First-principles data

When InPS4 [I-4] is calculated with r2SCAN meta-GGA (remark: doubtful: it includes the strain energy of another functional's geometry), the E_f is -0.51 eV atom⁻¹. When tetragonal W2Nb [I4/mmm] is calculated with PET-MAD-S 1.6 (machine-learned potential), the E_f is -0.03 eV atom⁻¹.